Calculated properties

compound & space group & method & vibrational entropy at 50 K [J/(mol K)] & vibrational entropy at 100 K [J/(mol K)] & vibrational entropy at 200 K [J/(mol K)] & vibrational entropy at 298 K [J/(mol K)] & vibrational entropy at 600 K [J/(mol K)] & vibrational entropy at 1000 K [J/(mol K)] \\
\hline
YbCu4Ag & F-43m & r2SCAN & 25.2 & 82.8 & 169.2 & 225.6 & 328.2 & 403.8 \\
PdGeSe$_3$ & C2/m & r2SCAN+rVV10 & 26.5 & 68.0 & 134.5 & 180.0 & 264.0 & 327.0 \\